Within MACE-MPA-0 (machine-learned potential), SnSeO5 [Pnma] is found to have a unit cell volume of 489.2 Å³ and a number of atoms in the cell of 28.
Ba4O3 [P-43m] was studied in LDA, where its unit cell volume equals 206.9 Å³ and its number of atoms in the cell equals 7.
double perovskite Ba2ZnMoO6 was studied in PBE, where its unit cell volume (Z = 4) equals 553.3 Å³ and its volume per atom equals 13.83 Å³.
Within r²SCAN+rVV10, MnSb2Se4 [R-3m] is found to have a unit cell volume (hexagonal axes, Z = 3) of 533.6 Å³ and a volume per atom of 25.41 Å³.
KNaPH [P3m1] was studied in BEEF-vdW, where its unit cell volume (4 atoms) equals 97.06 Å³.
MgZnK2F6 [Fm-3m] was studied in vdW-DF3-opt1, where its unit cell volume equals 516.0 Å³, its number of formula units Z equals 4 and its volume per atom equals 12.90 Å³.
Within r2SCAN, Be8Ge8BiP15 [P1] is found to have a unit cell volume of 576.6 Å³ and a number of formula units Z of 1.
Rb2TeBr2F4 [I4/mmm] was studied in r²SCAN+rVV10, where its unit cell volume (Z = 2) equals 479.5 Å³.
AgF2 [Cmce] was studied in r²SCAN+rVV10, where its unit cell volume equals 162.8 Å³ and its number of formula units Z equals 4.
Within PET-OMAD-S (machine-learned potential), BaLi2Si [P63/mmc] is found to have a unit cell volume (8 atoms) of 190.1 Å³ and a volume per atom of 23.76 Å³.
Within r2SCAN, Ga3AlN2As2 [Cm] is found to have a unit cell volume of 262.6 Å³ and a number of formula units Z of 2.
Within SevenNet-l3i5 (machine-learned potential), Cd4Zn2S3Se3 [C2/m] is found to have a unit cell volume of 510.9 Å³ and a number of formula units Z of 2.
K5Tl(IO3)6 [P3] was studied in r2SCAN, where its unit cell volume (Z = 1) equals 535.2 Å³.
Within LDA, Li3AsO4 [P-43n] is found to have a unit cell volume (Z = 2) of 159.2 Å³ and a volume per atom of 9.949 Å³.
NaSnAs [P63mc] was studied in r2SCAN, where its unit cell volume equals 163.9 Å³ and its number of formula units Z equals 2.
Within r2SCAN, Zr8Tl5C6 [P2/m] is found to have a unit cell volume of 348.7 Å³ and a number of atoms in the cell of 19.
Ba2ZnGa2Si [P-6m2] was studied in r2SCAN, where its unit cell volume (6 atoms) equals 166.7 Å³.
Within r2SCAN, InAl3N4 [R3m] is found to have a unit cell volume (hexagonal axes) of 279.2 Å³, a number of atoms in the cell of 24 and a volume per atom of 11.63 Å³.
SnMoO2F4 [P-421m] was studied in r2SCAN, where its unit cell volume equals 274.4 Å³ and its number of atoms in the cell equals 16.
In3AlN3As [Pmmm] was studied in PBE, where its unit cell volume (8 atoms) equals 121.5 Å³ and its volume per atom equals 15.18 Å³.
Bi2Se2IBr [Pm] was studied in rVV10, where its unit cell volume equals 205.8 Å³, its number of formula units Z equals 1 and its volume per atom equals 34.29 Å³.
Rb2PtAs2 [Cmcm] was studied in r2SCAN, where its unit cell volume (Z = 4) equals 619.6 Å³ and its volume per atom equals 30.98 Å³.
Within r2SCAN, LiCu2MgAlTe4 [Pnma] is found to have a unit cell volume of 930.2 Å³ and a number of atoms in the cell of 36.
Within r²SCAN+U, Ca2FePtO6 [P21/c] is found to have a unit cell volume of 227.8 Å³ and a number of formula units Z of 2.
RbWF6 [P-1] was studied in r²SCAN+U, where its unit cell volume equals 128.7 Å³, its number of formula units Z equals 1 and its volume per atom equals 16.09 Å³.
Cs2Pd3Se4 [Fmmm] was studied in r2SCAN, where its unit cell volume equals 1065 Å³, its number of atoms in the cell equals 36 and its volume per atom equals 29.58 Å³.
V2Si4O11 [P-1] was studied in r²SCAN+U, where its unit cell volume equals 392.0 Å³ and its number of atoms in the cell equals 34.
Within r2SCAN, SrAg2Br4 [I4/mmm] is found to have a unit cell volume (14 atoms) of 410.2 Å³ and a volume per atom of 29.30 Å³.
Within PBE, Ga7AlP2As6 [R3] is found to have a unit cell volume (hexagonal axes, 48 atoms) of 1026 Å³.
Within r2SCAN, WP [P-6m2] is found to have a unit cell volume of 28.95 Å³ and a number of atoms in the cell of 2.
CdZnO2 [P3m1] was studied in PBE+U, where its unit cell volume equals 57.03 Å³ and its number of formula units Z equals 1.
Within PBEsol, Ca2ScMoO6 [C2/m] is found to have a unit cell volume of 239.5 Å³ and a number of formula units Z of 2.